Mg2Ir5GeB2 (P4/mbm, #127) / r2SCAN meta-GGA / density of states at the Fermi energy including spin-orbit interaction: 0.12 per eV per atom
TmScIn2Te4 (P2/m, #10) / r²SCAN+rVV10 / density of states at the Fermi energy including spin-orbit interaction: 0.08 per eV per atom
Ru2TaSn (I4/mmm) / r2SCAN meta-GGA / density of states at the Fermi energy including spin-orbit interaction: 0.34 per eV per atom
Sr2MgAu3Ga4 (P-4m2, #115) / r2SCAN meta-GGA / density of states at the Fermi energy including spin-orbit interaction: 0.47 per eV per atom
Sr2SbO2Te2 (C2/m, #12) / r²SCAN+rVV10 / density of states at the Fermi energy including spin-orbit interaction: 0.19 per eV per atom
Ba8Au3N (C222, #21) / r2SCAN meta-GGA / density of states at the Fermi energy including spin-orbit interaction: 0.68 per eV per atom
Hg2Tl2Te (R-3m, #166) / r²SCAN+rVV10 / density of states at the Fermi energy including spin-orbit interaction: 0.07 per eV per atom
ZrAu3Al2 (P6_3/mmc, #194) / r2SCAN meta-GGA / density of states at the Fermi energy including spin-orbit interaction: 0.44 per eV per atom
La4AuO7 (C2/m) / r2SCAN meta-GGA / density of states at the Fermi energy including spin-orbit interaction: 0.04 per eV per atom
LaRuSn3 (Pm-3n, #223) / r2SCAN meta-GGA / density of states at the Fermi energy including spin-orbit interaction: 0.51 per eV per atom
Ta4AlC2S (P-6m2) / r2SCAN meta-GGA / density of states at the Fermi energy including spin-orbit interaction: 0.26 per eV per atom / cohesive energy with SOC: 7.14 eV per atom
LaAu2Al3 (P6/mmm, #191) / r2SCAN meta-GGA / density of states at the Fermi energy including spin-orbit interaction: 0.28 per eV per atom
BaBiAs2 (C2/m) / r²SCAN+rVV10 / density of states at the Fermi energy including spin-orbit interaction: 0.13 per eV per atom
CaAgAu2 (Cmcm, #63) / r2SCAN meta-GGA / density of states at the Fermi energy including spin-orbit interaction: 0.29 per eV per atom
TaPt5 (Cmmm) / r2SCAN meta-GGA / density of states at the Fermi energy including spin-orbit interaction: 0.68 per eV per atom / cohesive energy with SOC: 6.09 eV per atom
NiTiSnSe3 (P2_1/m, #11) / r²SCAN+rVV10 / density of states at the Fermi energy including spin-orbit interaction: 0.13 per eV per atom
Sc6GeAs2Te3 (C2/m) / r2SCAN meta-GGA / density of states at the Fermi energy including spin-orbit interaction: 0.40 per eV per atom
Y4Nb2Sn3C3 (C2/c, #15) / r2SCAN meta-GGA / density of states at the Fermi energy including spin-orbit interaction: 0.38 per eV per atom
TiCoIrGe (I-4m2, #119) / r2SCAN meta-GGA / density of states at the Fermi energy including spin-orbit interaction: 0.15 per eV per atom
RhPtZn4Si2 (P-6m2) / r2SCAN meta-GGA / density of states at the Fermi energy including spin-orbit interaction: 0.15 per eV per atom / cohesive energy with SOC: 3.61 eV per atom
SrPt2CuSi2 (P-3m1, #164) / r2SCAN meta-GGA / density of states at the Fermi energy including spin-orbit interaction: 0.32 per eV per atom
Li3PrBi2 (P-3m1, #164) / r2SCAN meta-GGA / density of states at the Fermi energy including spin-orbit interaction: 0.08 per eV per atom
Ni2IrSi (P4/mmm) / r2SCAN meta-GGA / density of states at the Fermi energy including spin-orbit interaction: 0.47 per eV per atom / cohesive energy with SOC: 5.43 eV per atom
Ba6Au3Ge (P2_1/m, #11) / r2SCAN meta-GGA / density of states at the Fermi energy including spin-orbit interaction: 0.69 per eV per atom
Co2NiPt3 (Cmmm, #65) / r2SCAN meta-GGA / density of states at the Fermi energy including spin-orbit interaction: 0.78 per eV per atom / cohesive energy with SOC: 5.01 eV per atom
Rb4CuSb2Cl12 (C2/m) / r²SCAN+U+rVV10 / density of states at the Fermi energy including spin-orbit interaction: 0.11 per eV per atom
SrCuAu11 (C2/m, #12) / r2SCAN meta-GGA / density of states at the Fermi energy including spin-orbit interaction: 0.26 per eV per atom
LaRhPb (P-62m) / r2SCAN meta-GGA / density of states at the Fermi energy including spin-orbit interaction: 0.83 per eV per atom
Cu9Au2Ge (P4/mmm, #123) / r2SCAN meta-GGA / density of states at the Fermi energy including spin-orbit interaction: 0.30 per eV per atom
PdAu2Sn3 (R-3c, #167) / r2SCAN meta-GGA / density of states at the Fermi energy including spin-orbit interaction: 0.33 per eV per atom
CaCdSn (P-62m, #189) / r2SCAN meta-GGA / density of states at the Fermi energy including spin-orbit interaction: 0.11 per eV per atom
TaNi2B2 (I4/mmm, #139) / r2SCAN meta-GGA / density of states at the Fermi energy including spin-orbit interaction: 0.42 per eV per atom / cohesive energy with SOC: 6.36 eV per atom